Computed values

When KAgSb2S4 (space group C2) is calculated with MACE-MPA-0 (machine-learned potential), the unit cell volume is 472.8 Å³ and the number of atoms in the cell is 16. We ran PET-OMat-S (machine-learned potential) on Cr2Mn2TaV7 (space group I4mm) and found that its unit cell volume (Z = 2) is 311.6 Å³. We ran DFT-PBE on Al2CoNi (space group Pmmm) and found that its unit cell volume is 47.60 Å³ and its number of atoms in the cell is 4. When Mn2GaGe (space group I4mm) is calculated with DFT-r2SCAN, the unit cell volume (Z = 2) is 126.4 Å³. When carbon ditelluride (space group P42/mnm) is calculated with r²SCAN+D3(BJ), the unit cell volume (Z = 2) is 219.0 Å³ and the volume per atom is 36.49 Å³. We ran PET-MAD-S 1.6 (machine-learned potential) on LiS2 (space group P21/c) and found that its unit cell volume is 240.0 Å³ and its number of atoms in the cell is 12. When Be3CoPt4 (space group P4/mmm) is calculated with DFT-r2SCAN, the unit cell volume is 95.20 Å³ and the number of atoms in the cell is 8. We ran DFT-PBE on Ca2NbO6Ti (space group P4/mmm) and found that its unit cell volume (Z = 1) is 123.9 Å³. We ran PET-MAD-S 1.6 (machine-learned potential) on hcp cadmium (remark: doubtful: it relaxed to a cell whose proportions differ from the given one's by over 8%) and found that its unit cell volume is 44.54 Å³ and its number of atoms in the cell is 2. We ran DFT-r2SCAN on Li2O2Ti (space group P63/mmc) and found that its unit cell volume (10 atoms) is 83.70 Å³. We ran TM on FK3S (space group Pm-3m) and found that its unit cell volume (Z = 1) is 124.3 Å³ and its volume per atom is 24.85 Å³. When Cl6Cs2Mn (space group Fm-3m) is calculated with DFT-PBE, the unit cell volume (Z = 4) is 1165 Å³. We ran r²SCAN+D3(BJ) on HfSe4Te (space group C2/m) and found that its unit cell volume is 320.1 Å³ and its number of formula units Z is 2. We ran r²SCAN+rVV10 on CsNaSe (space group P4/nmm) and found that its unit cell volume is 196.8 Å³ and its number of formula units Z is 2. When Au4GaSb (space group R3) is calculated with PET-OMat-S (machine-learned potential), the unit cell volume (hexagonal axes, 18 atoms) is 363.5 Å³ and the volume per atom is 20.19 Å³. We ran DFT-PBEsol on Al2GaN4Sc (space group P4mm) and found that its unit cell volume is 75.34 Å³ and its number of formula units Z is 1. When BaBrI (space group F-43m) is calculated with DFT-PBEsol, the unit cell volume is 498.4 Å³, the number of atoms in the cell is 12 and the volume per atom is 41.53 Å³. We ran DFT-HSE06 on Ga2SSi (space group I-42d) (remark: doubtful: two programs disagree under PBEsol) and found that its unit cell volume is 346.6 Å³ and its number of formula units Z is 4. We ran MACE-MPA-0 (machine-learned potential) on ordered Zr0.25Ti0.75Si (space group Pmm2) and found that its unit cell volume (8 atoms) is 125.0 Å³ and its volume per atom is 15.62 Å³. We ran PET-OMat-S+D3(BJ) (machine-learned potential) on chromium silicon telluride (space group R-3) and found that its unit cell volume (hexagonal axes, Z = 6) is 777.4 Å³ and its volume per atom is 25.91 Å³. When AsCs2GeH (space group P21/m) is calculated with r²SCAN+rVV10, the unit cell volume is 308.0 Å³ and the number of atoms in the cell is 10. We ran DFT-PBEsol on Pb3S4Sn (space group Pm-3m) and found that its unit cell volume (Z = 1) is 202.0 Å³. When half-Heusler BiDyPt is calculated with DFT-r2SCAN, the unit cell volume (12 atoms) is 298.9 Å³. When thorium oxysulfide (space group P4/nmm) is calculated with SevenNet-0 (machine-learned potential), the unit cell volume (Z = 2) is 108.0 Å³.